Computed values

r²SCAN predicts that monoclinic La3Pd2Zn4 (space group C2/m) has a bulk modulus of 66 GPa. r²SCAN predicts that rhombohedral SrAg6F8 (space group R-3) has an elastic constant (C11) of 71.7 GPa, an elastic constant (C12) of 57.9 GPa, an elastic constant (C13) of 59.3 GPa, an elastic constant (C33) of 61.3 GPa, an elastic constant (C44) of 17.2 GPa and an elastic constant (C14) of -3.8 GPa. r2SCAN+rVV10 gives a two-dimensional crystal of trigonal MgMn2O8 (space group P-3m1) (1 layer thick) a theoretical smallest direct gap of 2.096 eV. r²SCAN predicts that tetragonal Ba2Mg5In3 (space group P-4m2) has an absorption of a small sphere in water (400 to 700 nm) of 17 μm²/μm³ and an absorption of a small sphere in water (700 to 1350 nm) of 7.2 μm²/μm³. PBEsol+DMFT at 600 K with a fixed double counting, paramagnetic predicts that TmCoSi2 (space group Cmcm) (remark: 4f levels left out; 4f moments left out) has a paramagnet's gap by DMFT of 0.0 eV, a mass enhancement by DMFT of 1.13, an electronic heat capacity coefficient γ by DMFT, per formula unit of 4.8 mJ/(mol K²), a largest instantaneous local moment along one axis by DMFT of 1.32 μB and a paramagnet's largest lasting local moment along one axis by DMFT of 0.08 μB. r2SCAN+rVV10 with HSE06 band edges predicts that a S-on-Hg antisite defect in cubic ordered Hg0.25Cd0.75S (space group P-43m) has an emission width at 300 K (electron capture at charge +1) of 0.40 eV. Experiment gives Na4UO2(CO3)3 (phase not stated) a refractive index of 1.645 (at 589 nm, middle principal value). r2SCAN shifted to the HSE06 gap predicts that čejkaite (sodium uranyl tricarbonate) (space group Cc) has a refractive index at 589 nm (nearly perpendicular to the ab plane) of 1.62, a refractive index at 589 nm (at 7° from a) of 1.72 and a refractive index at 589 nm (along b) of 1.72. r²SCAN gives ThPu2O6 (space group P-3m1) an electron density of states mass of 5.5 m_e, an effective density of conduction states at 300 K of 3.2e+20 per cm³, a distance to the next conduction band of its spin of 0.12 eV, a distance to the conduction bottom of the other spin of 0.99 eV, a hole mass of 6.6 m_e and a hole density of states mass of 4.4 m_e. r2SCAN+rVV10 predicts that orthorhombic Ta4BTe8 (space group Pbam) has a resistivity times mean free path along worst axis of 216 ×10⁻¹⁶ Ω m². GGA-PBEsol predicts that rhombohedral ZnAl2C (space group R-3m) has a lowest optical phonon at the zone centre (negative if imaginary) of 28.32 cm⁻¹. GGA-PBEsol predicts that tetragonal Ti2WNi (space group P4/mmm) has a bulk modulus of 185 GPa. r²SCAN gives the complex formed by an O dopant on a P site and a Zn dopant on a Ga site in cubic gallium phosphide a metastable transition level above valence band (0/-1) of 1.67 eV and a metastable transition level above valence band (-1/-2) of 1.63 eV. r²SCAN predicts that monoclinic SrLaZn2Si2 (space group C2/m) has a volume of 23.1 Å³/atom. r2SCAN+U predicts that a (310) slab of monoclinic Zn10Ni3O16 (space group C2/m) (non-spin-polarized) (remark: may be polar) has a surface energy of 1.12 J/m2. r2SCAN+rVV10 predicts that glassy Hf14La11.7Al9.4Ba2.6O62.3 (remark: a learned potential made the glass) has a harmonic heat capacity (500 K) of 0.390 J/(g K) and a harmonic heat capacity (600 K) of 0.403 J/(g K). r²SCAN predicts that tetragonal ZrRh2Cu (space group P4/mmm) has a volume of 14.8 Å³/atom. r2SCAN+rVV10 with HSE06 band edges gives a vanadium dopant on a Cu site in monoclinic AgCuGa2Te2Se2 (space group C2) (remark: further charges may be stable) a unpaired electrons (charge +2) of 2 and a unpaired electrons (charge +1) of 3. DD-RSH-CAM predicts that tetragonal Al2TeSe4 (space group I4/m) (ε = -3% along [110], all other strain components zero) has a theoretical band gap of 2.31 eV. r²SCAN predicts that orthorhombic CoB (cobalt monoboride) (space group Cmcm) (+2.25% shear deformation between [010] and [100]) has a density of states within about 0.2 eV of the Fermi level of 0.322 states/eV per atom, a mean Fermi velocity of 3.317 10⁵ m/s, an energy relative to the unstrained cell of 2.009 meV/atom and a shear stress of 3.781 GPa. r²SCAN predicts that tetragonal LiPaAsO (space group P4/nmm) has a resistivity times mean free path along worst axis of 78.6 ×10⁻¹⁶ Ω m² and a spin polarisation of current of 86 %. r2SCAN+rVV10 gives trigonal Ba2LaTe3 (space group P-3m1) a mean Bader charge (Ba) of 1.35 e, a mean Bader charge (La) of 1.61 e and a mean Bader charge (Te) of -1.43 e. r2SCAN+rVV10 predicts that tetragonal CsAl(NH2)4 (space group P4/n) has a mean phonon frequency (Cs) of 56 cm-1, a mean phonon frequency (Al) of 426 cm-1, a mean phonon frequency (N) of 477 cm-1 and a mean phonon frequency (H) of 1631 cm-1. HSE06 + SOC predicts that the InxGa1−xN (x = 0.1875)/AlxGa1−xN (x = 0.5) heterojunction on GaN(10−10) has an electron barrier from the first layer into the second of 0.971 eV, a theoretical first layer's gap of 2.484 eV and a theoretical second layer's gap of 3.979 eV. r2SCAN+rVV10 gives a (10-1) slab of monoclinic BaCaSiS4 (space group P2_1/m) (terminated by Ca over 3 S) an outer atoms move out from slab middle (Ca) of -0.31 Å.